| crystal | symmetry | case | method | remark | result |
|---|---|---|---|---|---|
| ordered LiMg0.5Zn0.5 | Fm-3m | - | PBEsol | without LO-TO splitting | top optical phonon 355 cm-1 |
| MnN2Se2 | C2/m | up-up-down spin configuration | rev-vdW-DF2 | - | computed band gap 0.00 eV |
| Ba2Pd4PtSn3 | P-4m2 | Sn-119 Mossbauer data | r2SCAN | - | mean isomer shift against CaSnO3 or SnO2 1.96 mm/s |
| YZnPO | R-3m | - | r2SCAN | without LO-TO splitting | top optical phonon 468 cm-1 |
| La4Mg7Ge6 | C2/m | - | r2SCAN | - | elastic constant (C44) 48.1 GPa; elastic constant (C55) 39.4 GPa; elastic constant (C66) 52.1 GPa; elastic constant (C15) 11.0 GPa; elastic constant (C25) -5.7 GPa; elastic constant (C35) 0.5 GPa |
| Ba2ZnSbO6 | Fm-3m | - | r2SCAN | - | sizes of spin moments (with spin-orbit coupling, O) 0.16 μB; net spin moment (with spin-orbit coupling) 1.00 μB per formula unit |
| LaMg3 (110) [Fm-3m] deposited on CaF2 (110) [Fm-3m] | - | - | r²SCAN+rVV10 | this method failed a lab check: work of separation | work of separation 0.69 J/m² |
| VCo2Pd | R-3m | - | r²SCAN + spin-orbit coupling | - | orbital moments (spins along c, Co) 0.060 μB; orbital moments (spins along c, Pd) 0.011 μB; orbital moments (spins along a, Co) 0.055 μB |
| KLu2NbO6 | R3 | - | r²SCAN+D3(BJ)-ATM | doubtful | hole mass (harmonic mean over directions) 2.576 m_e |
| Fr2BrCl | R-3m | - | r²SCAN+rVV10 | - | nearest neighbours (Fr–Cl) 3.55 Å; nearest neighbours (Fr–Br) 3.67 Å |
| Ba6Re2N6O | R-3 | -1.6% (0001) biaxial strain | SOGGA | - | density of states within about 0.4 eV of the Fermi level 0.552 states/eV per atom; largest spin moment on one atom 0.000 μB |
| NaPO3 | P-1 | substitutional Cl impurity at the O site (ClO), 2i site at (0.13, 0.73, 0.51), under the growth conditions most favorable for the defect | r²SCAN with HSE06 band edges | - | formation energy with Fermi level at valence band top (charge +1) -1.90 eV; formation energy with Fermi level at valence band top (charge 0) 2.62 eV; formation energy with Fermi level at valence band top (charge -1) 6.90 eV |
| Nb5Cu | Cmmm | - | r2SCAN | - | lowest optical phonon at the zone centre (negative if imaginary) 112.7 cm⁻¹ |
| Au4HgP10 | R3m | - | r2SCAN | - | states at Fermi level with spin-orbit coupling 0.43 per eV per atom |
| ScZrN2 | P4/mmm | -0.5% uniaxial deformation along [110] | HSE06 | - | volume 11.5 Å³/atom |
| Mg3MnCl8 | R-3m | - | r²SCAN+U+rVV10 | - | nearest neighbours (Mg–Cl) 2.50 Å; nearest neighbours (Mn–Cl) 2.54 Å |
| MnSc2UO8 | Cmmm | - | HSE06 | - | sizes of the largest moments within atomic spheres (Mn) 2.64 μB |
| ordered Hg0.2Zn0.8Te | Imm2 | (100) slab, thickness t = 8.7 Å | HSE06 | - | mean distance to the nearest neighbour 2.630 Å; distance between the film's outermost nuclei 7.160 Å; shortest distance between two atoms 2.601 Å |
| Ho5Ir3 | P4/ncc | - | r2SCAN | - | volume 22.9 Å³/atom |
| Sr6PN2I3 | C2/m | - | r²SCAN+rVV10 | - | field gradient Vzz (P) 1.45 ×10²¹ V/m²; field gradient's asymmetry (P) 0.06; field gradient Vzz (N) 0.99 ×10²¹ V/m²; field gradient's asymmetry (N) 0.07; quadrupole coupling size (N) 0.490 MHz; highest NQR line (N) 0.377 MHz |
| CsK2PuF6 | R3 | - | r²SCAN+U | - | mean Bader basin volume (Cs) 37.9 Å³; mean Bader basin volume (K) 20.2 Å³; mean Bader basin volume (Pu) 20.1 Å³; mean Bader basin volume (F) 19.0 Å³ |
| Pt5PbSi | P4/mmm | - | r2SCAN | - | net moment 0.00 μB/atom |
| ordered Cu2Cd0.5Zn0.5SnS4 | P-42m | p-type transport | r²SCAN + spin-orbit coupling | The undoped crystal's own electrons and holes change the coefficient by 10 μV/K or more up to 10¹⁹ per cm³ at 600 K and up to 10²⁰ at 900 K, and the second set's often at heavier doping and lower temperature too. Those values, of which some even have their sign reversed, hang on the gap, and on giving electrons and holes the same relaxation time. r2SCAN usually makes a gap too narrow. HSE06 gives these bands a gap of 1.13 eV | highest power factor over relaxation time (300 K) 15 ×10¹⁰ W/(m K² s); highest power factor over relaxation time (600 K) 36 ×10¹⁰ W/(m K² s); highest power factor over relaxation time (900 K) 56 ×10¹⁰ W/(m K² s) |
| ordered In0.2Al0.8P0.6Sb0.4 | R3m | (11-20) slab, thickness t = 8.2 Å | SOGGA | doubtful: it includes the strain energy of another functional's geometry | surface energy 0.64 J/m2 |
| Ca3Ni3Ga8 | Immm | - | r2SCAN | - | states at the Fermi level per eV per atom of its element (Ca 3d) 0.25; states at the Fermi level per eV per atom of its element (Ni 3d) 0.49; states at the Fermi level per eV per atom of its element (Ga 4s) 0.030; states at the Fermi level per eV per atom of its element (Ga 4p) 0.28 |
| VCo | Pm-3m | - | r2SCAN | - | reflectance (450 nm) 57 %; reflectance (550 nm) 56 %; reflectance (633 nm) 56 %; reflectance (650 nm) 56 % |
| C15 HfZn2 | Fd-3m | - | r2SCAN | - | states at the Fermi level per eV per atom of its element (Hf 5d) 0.84; states at the Fermi level per eV per atom of its element (Zn 3d) 0.015 |
| CsRbK2CdAs2 | R3m | - | BLYP | - | mean electron mass 0.26 m_e |
| NiRhGe2 | Pmc21 | - | r2SCAN | - | interband ε2 (3 eV) 16; interband ε2 (5 eV) 13 |
| Lu2MgSe4 | Fd-3m | - | r²SCAN+rVV10 | - | distance to the next valence band 0.00 eV |
| ordered ZrGe0.5Si0.5 | P21/m | - | r2SCAN | - | energy of formation -0.91 eV/atom |
| Fe4IrNiSi2 | P-4m2 | - | LDA | - | energy of formation -0.35 eV/atom |